Al2GaNi4 in I4/mmm, No. 139 by r²SCAN => shear modulus G 51 GPa, Young's modulus 139 GPa
InRhZr6 in R-3, No. 148 by r²SCAN => CIELAB lightness L* 82, a* value 0.00, b* value 5, chroma (C*_ab) 5
diamond(100) contacted by Zr3Cu4Si2 by r²SCAN with HSE06 band edges (remark: this method failed its lab check) => electron injection barrier 4.10 eV, hole injection barrier 1.20 eV
Mg5S3SeTe in R3m by GGA-PBEsol => lowest zone-center optical phonon frequency (negative if imaginary) 28.30 cm-1
Pd5NiMg6 in Cmmm, No. 65 by r²SCAN => interband part of Im ε(ω) at a photon energy of 3 eV 8.6, interband part of Im ε(ω) at a photon energy of 5 eV 3.9
Al2GaSc3N6 in P-3m1, No. 164 by r²SCAN (remark: without LO-TO splitting) => highest-frequency Γ mode without LO–TO splitting 760 cm-1
ZnF2(100)/Ta3N5(001) interface by r²SCAN+rVV10 => work of separation (WoS) 1.18 J/m2, shortest interatomic distance across the interface 1.96 angstrom, interfacial dipole energy 1.29 eV
ordered Cd0.125Zn0.875Te in R3m, No. 160 by AM05 (remark: doubtful: it includes the strain energy of another functional's geometry) => formation energy -0.28 eV atom⁻¹
β-Si3N4 in P63/m, Hf on Si's site next to Mg on Si's site by PBE0 => binding energy E_b for Hf_Si⁰ + Mg_Si⁰ → (Hf_Si–Mg_Si)⁰ (positive if bound) 0.48 eV, binding energy E_b for Hf_Si⁰ + Mg_Si¹⁻ → (Hf_Si–Mg_Si)¹⁻ (positive if bound) 0.20 eV, binding energy E_b for Hf_Si⁰ + Mg_Si²⁻ → (Hf_Si–Mg_Si)²⁻ (positive if bound) 0.05 eV
GaSeCl in Pmmn, No. 59 by MACE-MPA-0+D3(BJ) (machine-learned potential) => V/N 22.4 A^3/atom
Pt3Co3V2 in Pmmm, No. 47 by r²SCAN => closest V–Co contact distance 2.58 angstrom, closest Co–Pt contact distance 2.59 angstrom
cubic FeSrO3 by r²SCAN => mean density of states in a window of roughly ±0.2 eV centred on E_F 0.167 states/eV per atom, largest on-site spin moment 3.279 μ_B [measured: ordered moment 2.7 μB (perovskite, for Fe, 77 K, helical spin structure)]
Ti6PrAs7O24 in P1, No. 1 by HSE06 with spin-orbit coupling where it matters, over all directions (remark: without spin-orbit coupling) => electron effective mass 3.40 m0
GaKSb in Pmmn, No. 59 by r²SCAN+rVV10 => V/N 31.1 A^3/atom
Sc2CS in R-3m, No. 166 by r²SCAN-L => mean density of states in a window of roughly ±0.2 eV centred on E_F 0.039 states/eV per atom
RhRuCr4 in F-43m, No. 216 by r²SCAN => bulk elastic modulus 258 GPa